Simulation summary

formula; symmetry; functional; result
zirconium diselenide; P2₁/m; DFT (r2SCAN); "mean phonon frequency (Zr) 158 cm-1; mean phonon frequency (Se) 150 cm-1"
Ag₅Mg₃F₁₂; P6̄2m; DFT (r2SCAN); "mean phonon frequency (Ag) 83 cm-1; mean phonon frequency (Mg) 334 cm-1; mean phonon frequency (F) 255 cm-1"
CuGe₂P₃; Cc; DFT (r2SCAN); "mean phonon frequency (Cu) 160 cm-1; mean phonon frequency (Ge) 192 cm-1; mean phonon frequency (P) 314 cm-1"
Mg₃In₂F₈; C2/m; r²SCAN+rVV10; "mean phonon frequency (Mg) 356 cm-1; mean phonon frequency (In) 77 cm-1; mean phonon frequency (F) 289 cm-1"
Ca₂Pd₃O₈; C2/m; DFT (r2SCAN); "mean phonon frequency (Ca) 224 cm-1; mean phonon frequency (Pd) 265 cm-1; mean phonon frequency (O) 459 cm-1"
Pd₂₅Ge₉; P3̄; DFT (r2SCAN); "mean phonon frequency (Pd) 129 cm-1; mean phonon frequency (Ge) 160 cm-1"
Tl₂Nb₃Br₉; C2/m; r²SCAN+rVV10; "mean phonon frequency (Tl) 42 cm-1; mean phonon frequency (Nb) 203 cm-1; mean phonon frequency (Br) 122 cm-1"
DyPdPb; P-62m; DFT (r2SCAN); "mean phonon frequency (Dy) 90 cm-1; mean phonon frequency (Pd) 103 cm-1; mean phonon frequency (Pb) 90 cm-1"
KZnBe3F9; P-6c2; DFT (r2SCAN); "mean phonon frequency (K) 112 cm-1; mean phonon frequency (Zn) 191 cm-1; mean phonon frequency (Be) 715 cm-1; mean phonon frequency (F) 316 cm-1"
In₃GaSb₄; I4̄2m; r²SCAN+rVV10; "mean phonon frequency (In) 115 cm-1; mean phonon frequency (Ga) 157 cm-1; mean phonon frequency (Sb) 124 cm-1"
SnGeO₄; I4₁md; DFT (r2SCAN); "mean phonon frequency (Sn) 223 cm-1; mean phonon frequency (Ge) 262 cm-1; mean phonon frequency (O) 496 cm-1"
K₂Sn₂Se₅; C2/c; r²SCAN+rVV10; "mean phonon frequency (K) 101 cm-1; mean phonon frequency (Sn) 136 cm-1; mean phonon frequency (Se) 128 cm-1"
MoOF4; P21/c; r²SCAN+rVV10; "mean phonon frequency (Mo) 283 cm-1; mean phonon frequency (O) 467 cm-1; mean phonon frequency (F) 326 cm-1"
HgCd₂S₃; Cmc2₁; r²SCAN+rVV10; "mean phonon frequency (Hg) 57 cm-1; mean phonon frequency (Cd) 99 cm-1; mean phonon frequency (S) 247 cm-1"
HfRh; Pm3̄m; DFT (r2SCAN); "mean phonon frequency (Hf) 111 cm-1; mean phonon frequency (Rh) 85 cm-1"
CoSc₂IrO₈; Cmmm; r²SCAN+U; "mean phonon frequency (Co) 217 cm-1; mean phonon frequency (Sc) 252 cm-1; mean phonon frequency (Ir) 213 cm-1; mean phonon frequency (O) 427 cm-1"